intermetallic YPdZn2 (No. 63) | DFT (r2SCAN) | plasma frequency: 4.57 eV | rms band velocity at the Fermi level: 5.12 ×10⁵ m/s | λ × ρ0: 13.0 ×10⁻¹⁶ Ω m² | minimum plasma energy ħω_p: 3.52 eV | maximum plasma frequency: 5.08 eV | product of resistivity and electron mean free path along the most favourable axis: 11.3 ×10⁻¹⁶ Ω m²
intermetallic UIrAl (No. 189) | DFT (r2SCAN) | plasma frequency: 0.98 eV | rms band velocity at the Fermi level: 1.12 ×10⁵ m/s | λ × ρ0: 64.8 ×10⁻¹⁶ Ω m² | minimum plasma energy ħω_p: 0.88 eV | maximum plasma frequency: 1.15 eV | product of resistivity and electron mean free path along the most favourable axis: 45.7 ×10⁻¹⁶ Ω m²
scandium nickel arsenide (ScNiAs) (No. 62) | DFT (r2SCAN) | plasma frequency: 0.73 eV | rms band velocity at the Fermi level: 2.90 ×10⁵ m/s | λ × ρ0: 295 ×10⁻¹⁶ Ω m² | minimum plasma energy ħω_p: 0.49 eV | maximum plasma frequency: 0.97 eV | product of resistivity and electron mean free path along the most favourable axis: 180 ×10⁻¹⁶ Ω m²
Zr6CoCu (I4/mmm) | DFT (r2SCAN) | plasma frequency: 3.55 eV | rms band velocity at the Fermi level: 3.75 ×10⁵ m/s | λ × ρ0: 15.8 ×10⁻¹⁶ Ω m² | minimum plasma energy ħω_p: 2.94 eV | maximum plasma frequency: 3.82 eV | product of resistivity and electron mean free path along the most favourable axis: 13.8 ×10⁻¹⁶ Ω m²
niobium chromium phosphide (NbCrP) (No. 189) | DFT (r2SCAN) | plasma frequency: 1.83 eV | rms band velocity at the Fermi level: 1.82 ×10⁵ m/s | λ × ρ0: 28.7 ×10⁻¹⁶ Ω m² | minimum plasma energy ħω_p: 1.67 eV | maximum plasma frequency: 2.12 eV | product of resistivity and electron mean free path along the most favourable axis: 21.8 ×10⁻¹⁶ Ω m²
YVSn (P4/nmm) | DFT (r2SCAN) | plasma frequency: 2.24 eV | rms band velocity at the Fermi level: 2.16 ×10⁵ m/s | λ × ρ0: 22.6 ×10⁻¹⁶ Ω m² | minimum plasma energy ħω_p: 2.18 eV | maximum plasma frequency: 2.35 eV | product of resistivity and electron mean free path along the most favourable axis: 22.0 ×10⁻¹⁶ Ω m²
Mn2Ga2Sn (C2/m) | DFT (r2SCAN) | plasma frequency: 3.19 eV | rms band velocity at the Fermi level: 4.60 ×10⁵ m/s | λ × ρ0: 23.5 ×10⁻¹⁶ Ω m² | minimum plasma energy ħω_p: 2.60 eV | maximum plasma frequency: 3.46 eV | product of resistivity and electron mean free path along the most favourable axis: 20.2 ×10⁻¹⁶ Ω m²
intermetallic Ta8Nb3W2 (No. 2) | DFT (r2SCAN) | plasma frequency: 5.34 eV | rms band velocity at the Fermi level: 4.31 ×10⁵ m/s | λ × ρ0: 8.04 ×10⁻¹⁶ Ω m² | minimum plasma energy ħω_p: 5.05 eV | maximum plasma frequency: 5.71 eV | product of resistivity and electron mean free path along the most favourable axis: 6.99 ×10⁻¹⁶ Ω m²